Computed values

Task: estimate the r2SCAN result for ErCl3 [P63/m] (remark: 4f moments left out).
Answer: total spin moment 0.00 μB per formula unit

Task: estimate the HSE06 result for Si3F10 [C2].
Answer: total spin moment 0.00 μB per formula unit

Q: What does HSEsol give for LiGaSiSe4 [I222]?
A: The total spin moment is 0.00 μB per formula unit.

Task: estimate the r2SCAN result for Sc4Ni2RuIn [R-3m].
Answer: total spin moment 0.8 μB per formula unit

Q: What does vdW-DF3-opt2 give for C15 TaCo2 [Fd-3m]?
A: The total spin moment is 0.59 μB per formula unit.

Task: estimate the r2SCAN+rVV10 result for Cs2MnSe2 [P2/m].
Answer: total spin moment 0.00 μB per formula unit

Q: What does r2SCAN give for HoVO4 [I41/a] (remark: other calculations of this phase find no net moment)?
A: The total spin moment is 4.00 μB per formula unit.

Q: What does r2SCAN+rVV10 give for ZrMoO5 [C2221]?
A: The total spin moment is 0.00 μB per formula unit.